Calculated properties

Compound & Symmetry & System & Functional & Remark & Formation energy E$_f$ [eV] \\
\hline
melilite-type CoBa$_2$Si$_2$O$_7$ & - & neutral Ba vacancy (VBa), Ba-rich conditions & r2SCAN+U & - & 8.66 \\
Ga$_4$In$_3$Sb$_7$ & P1, triclinic & neutral In vacancy (VIn) (site 2 of 3), 28-atom cell, μ$_i$ = μ$_i$(pure element) & LAK & doubtful: it includes the strain energy of another functional's geometry & 2.17 \\